{"compound": "Sr2RuCuN", "space_group": "P4/mmm, #123", "method": "r²SCAN", "unscreened Drude plasma frequency ħω_p [eV]": 4.41, "minimum unscreened plasma energy over polarizations [eV]": 2.29, "lowest plasmon frequency [eV]": 8.52, "−ε1/ε2 at 633 nm": 0.26, "solar absorptance of an opaque sample [%]": 42, "VLT (10 nm film) [%]": 38}